Within DFT (r2SCAN), Mg3Ru2PdSn3 (space group P-62m) is found to have a formation energy relative to the convex hull of 80 meV atom⁻¹, a cohesive energy (E$_{coh}$) of 3.76 eV atom⁻¹, a D(E$_{F}$) of 0.42 per eV per atom, a γ$_{band}$ of 9.00 mJ/(mol K²), a mass density of 7.69 g/cc and a SOC-corrected formation energy of -0.244 eV atom⁻¹.

Be$_{2}$Cd$_{3}$O$_{5}$ (space group Pca2$_{1}$, No. 29) was studied in PET-MAD, harmonic, on a structure that the potential relaxed and DFT didn't, where its first phononic band gap edge ratio from a machine-learned interatomic potential (upper/lower, 1 when there is no gap) equals 1, its zero-point energy from a machine-learned potential equals 70.9 meV atom⁻¹ and its harmonic lattice entropy at 298 K from ML force field phonons equals 194 J/(mol K).

TiZr$_{3}$As$_{2}$P$_{2}$ (space group P3m1, No. 156) was studied in DFT (r2SCAN), where its formation energy relative to the convex hull equals 11 meV atom⁻¹, its cohesive energy (E$_{coh}$) equals 5.71 eV atom⁻¹, its D(E$_{F}$) equals 0.31 per eV per atom, its γ$_{band}$ equals 5.76 mJ/(mol K²) and its mass density equals 5.93 g/cc.

Within DFT (r2SCAN), SnAu$_{14}$Ni (space group Amm2, No. 38) is found to have a formation energy relative to the convex hull of 55 meV atom⁻¹, a cohesive energy (E$_{coh}$) of 3.46 eV atom⁻¹, a D(E$_{F}$) of 0.36 per eV per atom, a γ$_{band}$ of 13.6 mJ/(mol K²), a mass density of 17.51 g/cc and a SOC-corrected formation energy of 0.025 eV atom⁻¹.

MnHfSi$_{2}$ (space group Immm, No. 71) was studied in DFT (r2SCAN), where its formation energy relative to the convex hull equals 0.0 meV atom⁻¹, its cohesive energy (E$_{coh}$) equals 5.35 eV atom⁻¹, its D(E$_{F}$) equals 0.35 per eV per atom, its γ$_{band}$ equals 3.32 mJ/(mol K²), its mass density equals 8.38 g/cc and its SOC-corrected formation energy equals -0.615 eV atom⁻¹.

Within r²SCAN+rVV10, Bi$_{2}$In$_{2}$Ba$_{2}$As (space group C2/m, No. 12) is found to have a formation energy relative to the convex hull of 75 meV atom⁻¹, a cohesive energy (E$_{coh}$) of 3.30 eV atom⁻¹, a D(E$_{F}$) of 0.27 per eV per atom, a γ$_{band}$ of 4.48 mJ/(mol K²), a mass density of 7.09 g/cc and a SOC-corrected formation energy of -0.742 eV atom⁻¹.

Within PBEsol+DMFT, Fe$_{2}$WV$_{2}$ (space group R$\bar{3}$m, No. 166) is found to have a γ$_{el}$ of 60.85 mJ/(mol K²).

BiAuSrBa (space group F$\bar{4}$3m, No. 216) was studied in r²SCAN+rVV10, where its S$_{vib}$ at 50 K equals 61.6 J/(mol K), its S$_{vib}$ at 100 K equals 118.8 J/(mol K), its S$_{vib}$ at 200 K equals 184.8 J/(mol K), its S$_{vib}$ at 298 K equals 224.0 J/(mol K), its S$_{vib}$ at 600 K equals 293.2 J/(mol K) and its S$_{vib}$ at 1000 K equals 344.0 J/(mol K).

Within DFT (r2SCAN), SnGa$_{2}$Ni$_{5}$ (space group I4/mmm, No. 139) is found to have a formation energy relative to the convex hull of 65 meV atom⁻¹, a cohesive energy (E$_{coh}$) of 4.27 eV atom⁻¹, a D(E$_{F}$) of 0.47 per eV per atom, a γ$_{band}$ of 8.96 mJ/(mol K²), a mass density of 9.34 g/cc and a SOC-corrected formation energy of -0.243 eV atom⁻¹.

SrRhCuGe2 (space group I-4m2) was studied in PBEsol+DMFT, where its γ$_{el}$ equals 7.220 mJ/(mol K²).

Within DFT (r2SCAN), SnZnAg$_{5}$ (space group P4/mmm, No. 123) is found to have a formation energy relative to the convex hull of 96 meV atom⁻¹, a cohesive energy (E$_{coh}$) of 2.65 eV atom⁻¹, a D(E$_{F}$) of 0.33 per eV per atom, a γ$_{band}$ of 5.53 mJ/(mol K²), a mass density of 9.21 g/cc and a SOC-corrected formation energy of 0.081 eV atom⁻¹.

Within PBEsol+DMFT, RuYPO (space group P4/nmm, No. 129) (biaxially strained by +1% in the (001) plane, cell otherwise fixed) is found to have a γ$_{el}$ of 4.028 mJ/(mol K²).

Within DFT (r2SCAN), Sn$_{4}$La (space group Imma, No. 74) is found to have a formation energy relative to the convex hull of 61 meV atom⁻¹, a cohesive energy (E$_{coh}$) of 3.78 eV atom⁻¹, a D(E$_{F}$) of 0.41 per eV per atom, a γ$_{band}$ of 4.90 mJ/(mol K²), a mass density of 7.25 g/cc and a SOC-corrected formation energy of -0.388 eV atom⁻¹.

HfNi$_{2}$Sb (space group P6$_{3}$/mmc, No. 194) was studied in a learned potential, quasi-harmonic to first order, at constant pressure, without any electrons' part, on a structure that the potential relaxed and DFT didn't, where its MLIP-predicted specific heat at constant pressure at 300 K equals 96.8 J/(mol K).

Mo$_{3}$W$_{2}$Nb (space group Cmmm, No. 65) was studied in DFT (r2SCAN), where its formation energy relative to the convex hull equals 23 meV atom⁻¹, its cohesive energy (E$_{coh}$) equals 6.60 eV atom⁻¹, its D(E$_{F}$) equals 0.43 per eV per atom, its γ$_{band}$ equals 6.12 mJ/(mol K²), its mass density equals 12.9 g/cc and its SOC-corrected formation energy equals -0.044 eV atom⁻¹.

La2SnBi5 (space group Cmmm) was studied in r²SCAN+rVV10, where its formation energy relative to the convex hull equals 44 meV atom⁻¹, its cohesive energy (E$_{coh}$) equals 3.70 eV atom⁻¹, its D(E$_{F}$) equals 0.54 per eV per atom, its γ$_{band}$ equals 10.24 mJ/(mol K²), its mass density equals 9.88 g/cc and its SOC-corrected formation energy equals -0.613 eV atom⁻¹.

Within DFT (r2SCAN), Rh$_{3}$MgY$_{2}$Ge$_{4}$ (space group P$\bar{4}$m2, No. 115) is found to have a formation energy relative to the convex hull of 77 meV atom⁻¹, a cohesive energy (E$_{coh}$) of 4.97 eV atom⁻¹, a D(E$_{F}$) of 0.51 per eV per atom, a γ$_{band}$ of 12.0 mJ/(mol K²) and a mass density of 7.31 g/cc.

Within DFT (r2SCAN), Zn$_{2}$Ag$_{5}$La$_{5}$ (space group C2/m, No. 12) is found to have a formation energy relative to the convex hull of 52 meV atom⁻¹, a cohesive energy (E$_{coh}$) of 3.34 eV atom⁻¹, a D(E$_{F}$) of 0.85 per eV per atom, a γ$_{band}$ of 24.0 mJ/(mol K²) and a mass density of 7.15 g/cc.

Within DFT (r2SCAN), Cu$_{2}$PtSc$_{6}$ (space group Immm, No. 71) is found to have a formation energy relative to the convex hull of 46 meV atom⁻¹, a cohesive energy (E$_{coh}$) of 4.62 eV atom⁻¹, a D(E$_{F}$) of 0.85 per eV per atom, a γ$_{band}$ of 18.09 mJ/(mol K²), a mass density of 5.55 g/cc and a SOC-corrected formation energy of -0.439 eV atom⁻¹.

RhMnCaSi$_{2}$ (space group I$\bar{4}$m2, No. 119) was studied in DFT (r2SCAN), where its formation energy relative to the convex hull equals 28 meV atom⁻¹, its cohesive energy (E$_{coh}$) equals 4.76 eV atom⁻¹, its D(E$_{F}$) equals 0.36 per eV per atom, its γ$_{band}$ equals 4.20 mJ/(mol K²) and its mass density equals 5.08 g/cc.

Bi$_{2}$HfCa (space group R3m, No. 160) was studied in r²SCAN+rVV10, where its formation energy relative to the convex hull equals 55 meV atom⁻¹, its cohesive energy (E$_{coh}$) equals 4.08 eV atom⁻¹, its D(E$_{F}$) equals 0.25 per eV per atom, its γ$_{band}$ equals 2.32 mJ/(mol K²), its mass density equals 8.87 g/cc and its SOC-corrected formation energy equals -0.569 eV atom⁻¹.

Sn$_{2}$Fe (space group Fmmm, No. 69) was studied in PBEsol+DMFT, where its γ$_{el}$ equals 43.68 mJ/(mol K²).

La3In2Ga4 (space group C2/m) was studied in DFT (r2SCAN), where its formation energy relative to the convex hull equals 35 meV atom⁻¹, its cohesive energy (E$_{coh}$) equals 3.84 eV atom⁻¹, its D(E$_{F}$) equals 0.43 per eV per atom, its γ$_{band}$ equals 9.18 mJ/(mol K²) and its mass density equals 6.59 g/cc.

Within DFT (r2SCAN), CoCaGe$_{3}$ (space group I4mm, No. 107) is found to have a formation energy relative to the convex hull of 31 meV atom⁻¹, a cohesive energy (E$_{coh}$) of 4.04 eV atom⁻¹, a D(E$_{F}$) of 0.36 per eV per atom, a γ$_{band}$ of 4.25 mJ/(mol K²) and a mass density of 5.91 g/cc.

Li6Sr3Nb2O11 (space group Pmma) was studied in DFT (r2SCAN), where its isochoric molar heat capacity at 50 K equals 51 J/(mol K), its isochoric molar heat capacity at 100 K equals 161 J/(mol K), its isochoric molar heat capacity at 200 K equals 334 J/(mol K), its isochoric molar heat capacity at 298 K equals 422 J/(mol K), its isochoric molar heat capacity at 600 K equals 510 J/(mol K) and its isochoric molar heat capacity at 1000 K equals 535 J/(mol K).

HfCu5Al7 (space group Imm2) was studied in DFT (r2SCAN), where its formation energy relative to the convex hull equals 9 meV atom⁻¹, its cohesive energy (E$_{coh}$) equals 4.23 eV atom⁻¹, its D(E$_{F}$) equals 0.22 per eV per atom, its γ$_{band}$ equals 6.8 mJ/(mol K²), its mass density equals 6.23 g/cc and its SOC-corrected formation energy equals -0.310 eV atom⁻¹.

AuCuNi (space group C2/m, No. 12) was studied in DFT (r2SCAN), where its formation energy relative to the convex hull equals 89 meV atom⁻¹, its cohesive energy (E$_{coh}$) equals 3.94 eV atom⁻¹, its D(E$_{F}$) equals 0.47 per eV per atom, its γ$_{band}$ equals 3.33 mJ/(mol K²), its mass density equals 13.4 g/cc and its SOC-corrected formation energy equals 0.036 eV atom⁻¹.

Within DFT (r2SCAN), fergusonite NbLaO$_{4}$ (space group C2/c, No. 15) is found to have a S$_{vib}$ at 50 K of 9.6 J/(mol K), a S$_{vib}$ at 100 K of 35.4 J/(mol K), a S$_{vib}$ at 200 K of 87.0 J/(mol K), a S$_{vib}$ at 298 K of 129.6 J/(mol K), a S$_{vib}$ at 600 K of 220.2 J/(mol K) and a S$_{vib}$ at 1000 K of 293.4 J/(mol K).

Within r²SCAN+rVV10, Bi$_{3}$TlBa$_{2}$Li$_{4}$ (space group P$\bar{4}$m2, No. 115) is found to have a formation energy relative to the convex hull of 49 meV atom⁻¹, a cohesive energy (E$_{coh}$) of 2.85 eV atom⁻¹, a D(E$_{F}$) of 0.38 per eV per atom, a γ$_{band}$ of 8.9 mJ/(mol K²), a mass density of 6.75 g/cc and a SOC-corrected formation energy of -0.771 eV atom⁻¹.

Within DFT (r2SCAN), VMn$_{3}$Na$_{3}$Se$_{8}$ (space group R$\bar{3}$m, No. 166) is found to have a formation energy relative to the convex hull of 12 meV atom⁻¹, a cohesive energy (E$_{coh}$) of 3.49 eV atom⁻¹, a D(E$_{F}$) of 0.40 per eV per atom, a γ$_{band}$ of 14.1 mJ/(mol K²) and a mass density of 4.55 g/cc.

BiAlMg$_{6}$ (space group Amm2, No. 38) was studied in DFT (r2SCAN), where its formation energy relative to the convex hull equals 118 meV atom⁻¹, its cohesive energy (E$_{coh}$) equals 2.01 eV atom⁻¹, its D(E$_{F}$) equals 0.36 per eV per atom, its γ$_{band}$ equals 6.80 mJ/(mol K²), its mass density equals 3.50 g/cc and its SOC-corrected formation energy equals 0.022 eV atom⁻¹.

Within r²SCAN+rVV10, a-Ge$_{0.32}$Te$_{0.24}$Se$_{0.25}$S$_{0.19}$ (remark: a learned potential made the glass) is found to have a vibrational entropy at 300 K of 4.77 k_B per atom and a zero point energy E$_{ZP}$ of 29.5 meV atom⁻¹.